Calculated properties

[HSE06] chromium dibromide in No. 12 (remark: not the ground state): net magnetic moment per f.u. = 4.00 μB
[r²SCAN] Ba2Au3Zn in No. 69: magnetic moment = 0.00 μB per formula unit
[HSE06] Ta3MoCo2Cu2 in P4mm (remark: another spin order may be lower): total spin moment = 2.08 μB per formula unit
[r²SCAN] Rb2Sr(CO3)2 in R-3m: total spin moment per formula unit = 0.00 μB